At the DFT (r2SCAN) level, LN-type ZnTiO3 ((0001) in-plane biaxial strain of -3%) shows a strain perpendicular to the (0001) plane of 2.900 %.